crystal & space group & system & theory & remark & thermopower at 600 K for a doping level of 1e+18 cm⁻³ [μV K⁻¹] & thermopower at 600 K for a doping level of 1e+19 cm⁻³ [μV K⁻¹] & thermopower at 600 K for a doping level of 1e+20 cm⁻³ [μV K⁻¹] & thermopower at 600 K for a doping level of 1e+21 cm⁻³ [μV K⁻¹] \\
\hline
SrSb2F12 & P-1 & holes & HSE06 with spin–orbit coupling & The holes are so heavy that they may hop rather than move in bands, which the calculation assumes & 865 & 667 & 469 & 273 \\